DFT results

Task: estimate the MACE-MPA-0 (machine-learned potential) result for Li2InGaTe4 (#82).
Answer: lowest zone-center optical phonon frequency (negative if imaginary) 45.51 1/cm

Task: estimate the GGA-PBEsol result for SnCd4Se5 (#82) ((001) biaxial strain, ε = +2%).
Answer: lowest zone-center optical phonon frequency (negative if imaginary) 36.89 1/cm, direction-averaged optical dielectric constant 8.353 and mean long-wavelength refractive index 2.890

Q: What does GGA-PBEsol give for Ir4Tl4AlB (#12)?
A: The lowest zone-center optical phonon frequency (negative if imaginary) is 48.87 1/cm.

Task: estimate the PET-MAD-S 1.6 (machine-learned potential) result for VNb2TaC4 (#47).
Answer: lowest zone-center optical phonon frequency (negative if imaginary) 90.53 1/cm

Q: What does SevenNet-0 (machine-learned potential) give for YGaH4F2 (#139)?
A: The lowest zone-center optical phonon frequency (negative if imaginary) is -364.1 1/cm.

Q: What does HSE give for EuMg6In2 (#123)?
A: The lowest zone-center optical phonon frequency (negative if imaginary) is 60.79 1/cm.

Q: What does SevenNet-l3i5 (machine-learned potential) give for Zn8AgAu (#10)?
A: The lowest zone-center optical phonon frequency (negative if imaginary) is 32.78 1/cm.

Task: estimate the SevenNet-0 (machine-learned potential) result for FeNbO4 (#30) (at the lattice parameters of ScNbO4).
Answer: lowest zone-center optical phonon frequency (negative if imaginary) 87.36 1/cm

Task: estimate the r²SCAN result for Pd2CuSn4 (#166) ((10-10) biaxial strain, ε = +1.6%).
Answer: lowest zone-center optical phonon frequency (negative if imaginary) 49.33 1/cm

Q: What does GGA-PBEsol give for V4FeW3 (#229) (+1.8% shear, axes [110] and [001])?
A: The lowest zone-center optical phonon frequency (negative if imaginary) is 138.8 1/cm.

Q: What does r²SCAN give for Sc2PbSb (#166)?
A: The lowest zone-center optical phonon frequency (negative if imaginary) is 88.42 1/cm.

Q: What does PET-OMat-S (machine-learned potential) give for MnFe2Pt2Ni5 (#99)?
A: The lowest zone-center optical phonon frequency (negative if imaginary) is 48.09 1/cm.

Q: What does GGA-PBEsol give for ZrNbNiSi3 (Amm2)?
A: The lowest zone-center optical phonon frequency (negative if imaginary) is 127.6 1/cm.

Q: What does SevenNet-0 (machine-learned potential) give for BaSrSnO4 (Cmcm)?
A: The lowest zone-center optical phonon frequency (negative if imaginary) is -76.14 1/cm.

Task: estimate the PET-MAD-S 1.6 (machine-learned potential) result for B3N2P (#119).
Answer: lowest zone-center optical phonon frequency (negative if imaginary) 376.0 1/cm

Task: estimate the SevenNet-0 (machine-learned potential) result for BaCoNiAs2 (#119).
Answer: lowest zone-center optical phonon frequency (negative if imaginary) 53.57 1/cm

Task: estimate the PET-OMat-S (machine-learned potential) result for AuAg2In (#119).
Answer: lowest zone-center optical phonon frequency (negative if imaginary) 67.31 1/cm

Q: What does MACE-MPA-0+D3(BJ) (machine-learned potential) give for SrPbSO6 (#149) (at the lattice parameters of CaPbSO6)?
A: The lowest zone-center optical phonon frequency (negative if imaginary) is 69.98 1/cm.

Task: estimate the Stillinger-Weber (force field) result for Hg2ZnSSe2 (P3m1).
Answer: lowest zone-center optical phonon frequency (negative if imaginary) 26.62 1/cm

Task: estimate the GGA-PBEsol result for Sc4C2SbAs (#187).
Answer: lowest zone-center optical phonon frequency (negative if imaginary) 68.46 1/cm

Q: What does PET-OMat-S (machine-learned potential) give for LaPdTe (P-6m2)?
A: The lowest zone-center optical phonon frequency (negative if imaginary) is 28.39 1/cm.

Task: estimate the GGA-PBEsol result for TaPtCoZn (#216) (remark: not the ground state).
Answer: lowest zone-center optical phonon frequency (negative if imaginary) 139.7 1/cm

Task: estimate the PET-MAD-S 1.6 (machine-learned potential) result for NaHf2N3 (P-3m1) (+1% biaxial strain in the (0001) plane, other dimensions held).
Answer: lowest zone-center optical phonon frequency (negative if imaginary) 66.18 1/cm

Q: What does GGA-PBEsol give for rock-salt KF ((111) biaxial strain, ε = -0.8%)?
A: The lowest zone-center optical phonon frequency (negative if imaginary) is 186.8 1/cm.

Task: estimate the GGA-PBEsol result for CaTiN2 (#59).
Answer: lowest zone-center optical phonon frequency (negative if imaginary) 118.8 1/cm, average lattice thermal conductivity at 300 K 7.422 W/(m K) and isotropic average of the lattice thermal conductivity tensor at 300 K in the absence of isotopic disorder 7.490 W/(m K)

Task: estimate the PET-MAD-S 1.6 (machine-learned potential) result for Hf2TiN2 (#160).
Answer: lowest zone-center optical phonon frequency (negative if imaginary) 58.83 1/cm

Q: What does GGA-PBEsol give for Ni2GeO4 (#227) (under 16 GPa)?
A: The lowest zone-center optical phonon frequency (negative if imaginary) is 169.0 1/cm.

Q: What does r²SCAN give for ScAlN2 (P4/mmm) (+1.6% biaxial strain in the (001) plane)?
A: The lowest zone-center optical phonon frequency (negative if imaginary) is -61.31 1/cm.

Q: What does GGA-PBEsol give for CuGa2AsS2 (#119) (under uniaxial strain of -1% in the [100] direction)?
A: The lowest zone-center optical phonon frequency (negative if imaginary) is 68.55 1/cm.

Q: What does r2SCAN+rVV10 give for Si2Te (#63) (under 4 GPa)?
A: The lowest zone-center optical phonon frequency (negative if imaginary) is 31.05 1/cm.

Q: What does HSE give for Mg4ZnSn (#123)?
A: The lowest zone-center optical phonon frequency (negative if imaginary) is 89.35 1/cm.

Q: What does PET-OMat-S (machine-learned potential) give for Al2HfN (#71)?
A: The lowest zone-center optical phonon frequency (negative if imaginary) is 152.9 1/cm.